Computed values

1. AlGaO2 in Imm2: PBEsol conventional cell volume 104.7 Å³, number of formula units Z 2
2. Al1 As3 B1 In1 in Cm: PET-OMAD-S (machine-learned potential) conventional cell volume 250.4 Å³, number of atoms in the cell 12
3. Sn2GeRuS4 in P1: HSEsol conventional cell volume (Z = 1) 166.2 Å³, volume per atom 20.77 Å³
4. Co1 Fe1 Ir2 in P4/mmm: r²SCAN conventional cell volume 52.28 Å³, number of formula units Z 1
5. CuAu-ordered Ga$_{2}$AsP: GFN1-xTB (tight binding) conventional cell volume 92.80 Å³, number of formula units Z 1
6. RbKCsTiOF5 in Imm2: SevenNet-l3i5 (machine-learned potential) conventional cell volume 434.8 Å³, number of atoms in the cell 20
7. Cu2 Ir1 Ni1 in P3m1: PBE conventional cell volume (4 atoms) 50.70 Å³
8. Li2 S4 Si1 Zn1 in I$\bar{4}$2m: PET-OMAD-S (machine-learned potential) conventional cell volume 300.3 Å³, number of formula units Z 2